Calculated properties

With DFT-r2SCAN, we obtain for orthorhombic DyOsB₂ (Pnma, no. 62) (remark: 4f moments left out) a total magnetic moment of 0.00 μB/formula unit.